Crystal, Symmetry, Theory, Result
Sr2CoReO6, I4/m, r2SCAN, volume of the unit cell (20 atoms) 243.4 Å³
HfPtCu4, F-43m, PBEsol, cell volume (Z = 4) 313.5 Å³; volume per atom 13.06 Å³
ordered Ga0.5Al0.5As, "Pmn21, no. 31", GFN1-xTB (tight binding), unit cell volume (8 atoms) 182.4 Å³; volume per atom 22.81 Å³
Pm2GeCl2, R-3m, r2SCAN+rVV10, cell volume (hexagonal axes) 422.6 Å³; number of atoms in the cell 15
delafossite AgAlO2, "R-3m, no. 166", r2SCAN, "unit cell volume (hexagonal axes, Z = 3) 132.1 Å³"
half-Heusler LuNiBi, F-43m, rev-vdW-DF2, unit-cell volume (12 atoms) 261.8 Å³
Hf4InPt4Sb2Tl, "I-4, no. 82", PBEsol, volume of the conventional unit cell 503.9 Å³; number of formula units Z 2
Ag6GaSn, "P-6m2, no. 187", PBEsol, unit cell volume (Z = 1) 138.5 Å³
Cu2I3Rb, "Cmcm, no. 63", HSEsol, unit cell volume (24 atoms) 802.3 Å³
Cr2Ga, "I4/mmm, no. 139", AM05, volume of the unit cell (Z = 2) 72.22 Å³
BaCdS2O8, R-3, r2SCAN, cell volume (hexagonal axes) 488.1 Å³; number of atoms in the cell 36; volume per atom 13.56 Å³
KNb3O7, "I-4m2, no. 119", r2SCAN, cell volume (Z = 2) 270.2 Å³
InTe, "Fm-3m, no. 225", SCAN, volume of the unit cell 239.4 Å³; number of atoms in the cell 8
CoPdSi2, P21, PBE, unit cell volume (Z = 2) 100.6 Å³
AgAlCu2S4, "I-42m, no. 121", PBEsol, cell volume 299.5 Å³; number of atoms in the cell 16
BiCuPdSe3, P212121, r2SCAN, unit-cell volume 554.6 Å³; number of formula units Z 4
InGaAlSb3, P3m1, PET-MAD-S 1.6 (machine-learned potential), unit-cell volume 186.7 Å³; number of atoms in the cell 6
Se5TaTe3W3, "P3m1, no. 156", r2SCAN+rVV10, unit cell volume (Z = 1) 276.6 Å³
CrTa10V, "C2/m, no. 12", PET-OMat-S (machine-learned potential), unit cell volume (Z = 2) 417.3 Å³
gamma-F2Sn, "P41212, no. 92", LAK, volume of the conventional unit cell (Z = 4) 215.6 Å³
Ce4CuIn3, P4/mmm, PBEsol, unit-cell volume 186.4 Å³; number of atoms in the cell 8
hexagonal GeSb4Te7, -, optB88-vdW, unit cell volume (Z = 1) 392.6 Å³
BaCoO6SrW, "R3m, no. 160", r2SCAN+U, "unit cell volume (hexagonal axes, Z = 3) 389.4 Å³"
Hf2NiRh, "P21/m, no. 11", r2SCAN, volume of the unit cell 135.0 Å³; number of formula units Z 2; volume per atom 16.87 Å³
AlAs3Ga2InSb, "Cm, no. 8", PET-MAD-S 1.6 (machine-learned potential), volume of the unit cell 411.1 Å³; number of formula units Z 2
AlNaNi2O4, "Cmmm, no. 65", r2SCAN+U, cell volume V (16 atoms) 146.9 Å³
Ti4InC2As, P-6m2, r2SCAN, volume of the unit cell (Z = 1) 113.3 Å³
S4SnV, "C2/m, no. 12", r2SCAN+D3(BJ), cell volume (Z = 2) 246.2 Å³
Ba3InN, "Pm-3m, no. 221", TM, unit cell volume 169.1 Å³; number of formula units Z 1; volume per atom 33.81 Å³
Ba2Ca3N6Si2, "P-1, no. 2", r2SCAN, cell volume V (26 atoms) 419.4 Å³
Cu3SbTe4, "C2/m, no. 12", PET-MAD-S 1.6 (machine-learned potential), unit cell volume (16 atoms) 384.0 Å³
KSbSeTe, "R3m, no. 160", PBEsol, volume of the unit cell (hexagonal axes) 376.3 Å³; number of formula units Z 3